compound, space group, method, result
CuAl3, "Pm-3m, no. 221", DFT (PBE), unit cell volume 60.65 Å³; number of formula units Z 1; volume per atom 15.16 Å³
Sr2LaNi, "P4mm, no. 99", DFT-LDA, conventional cell volume (4 atoms) 126.1 Å³